- C2 Fe1 Ni5 Zn2 (space group I4/mmm, No. 139): hybrid DFT (HSE06) (remark: doubtful: the run may have ended in a false, metastable or unconverged electronic or spin state) ΔH_mix relative to Fe3ZnC (Pm-3m) and Ni3ZnC (Pm-3m) 86.52 meV per atom